| Formula | Symmetry | Functional | Remark | Result |
|---|---|---|---|---|
| tetragonal NaFe2V3O8 | P4_32_12, #96 | r2SCAN+U | - | net magnetic moment 4.00 μB/formula unit |
| MnCoFe6Pt2Ni6 | Cm | DFT-r2SCAN | another spin order may be lower | net magnetic moment 28.32 μB per formula unit |
| triclinic YBiSnO6 | P-1, #2 | r2SCAN+rVV10 | - | M_tot per f.u. 0.00 μ_B |
| AgNbSe2 | P63mc | DFT-r2SCAN | - | total magnetic moment per formula unit 0.00 μB |
| cubic Pd6MnO8 | Fm-3m, #225 | DFT-PBE | another spin order may be lower | net moment per formula unit 2.90 μB |
| monoclinic LiAuF4 | C2/m, #12 | DFT-r2SCAN | - | magnetic moment per formula unit 0.00 μB |
| tetragonal BaMg2FeTe4I | I4/mcm, #140 | DFT-PBE | - | net magnetic moment 0.00 μB per formula unit |
| orthorhombic LaMn6Ge6 | Immm, #71 | DFT-r2SCAN | - | net moment per formula unit 0.00 μB |
| monoclinic YSb3S6 | P2_1/m, #11 | r2SCAN+rVV10 | - | total magnetic moment 0.00 μB per formula unit |
| Hf2Ir2Co2InPb | P-4m2 | DFT (LDA) | another spin order may be lower | total magnetic moment 2.40 μB/formula unit |
| orthorhombic SrCa2Pd | Cmcm, #63 | BEEF-vdW | - | total spin moment 0.00 μB per formula unit |
| orthorhombic NaAlF4 | Cmcm, #63 | DFT-r2SCAN | - | total magnetic moment 0.00 μB per formula unit |
| orthorhombic Cr3Au5 | Cmmm, #65 | DFT-HSE06 | not the ground state | net magnetic moment 13.70 μB/formula unit |
| tetragonal LaCoCd5 | P4/mmm, #123 | DFT-r2SCAN | doubtful: the run may have ended in a false, metastable or unconverged electronic or spin state; another spin order may be lower | magnetic moment 1.44 μB/formula unit |
| Cr5O12 | Fmm2 | r2SCAN+rVV10 | - | magnetic moment per formula unit 0.00 μB |
| cubic Fe5Ge3 | Im-3m, #229 | DFT-r2SCAN | another spin order may be lower | magnetic moment per formula unit 11.13 μB |
| monoclinic Na2MnIrO6 | C2/m, #12 | r2SCAN+U | - | net magnetic moment 0.00 μB/formula unit |
| CaCo2As2 | I4/mmm | DFT (LDA) | - | total magnetic moment per formula unit 1.26 μB |
| tetragonal MoWP2O10 | P4mm, #99 | DFT-PBEsol | another spin order may be lower | magnetic moment 1.23 μB per formula unit |
| ZrIr2Fe | P4/mmm | MS-B86bl | another spin order may be lower | magnetic moment 1.78 μB/formula unit |
| monoclinic Mg3CoCr8O16 | Cm, #8 | PBE+U | another spin order may be lower | magnetic moment per formula unit 3.00 μB |
| CoNi4Cu2 | C2/m | OFR2 | another spin order may be lower | total magnetic moment 3.88 μB/formula unit |
| trigonal TiCrSe2 | P-3m1, #164 | DFT-HSE06 | other calculations of this phase find no net moment | total spin moment 4.0 μB per formula unit |
| trigonal Th3BS | P3m1, #156 | r2SCAN+rVV10 | - | M_tot per f.u. 1.2 μ_B |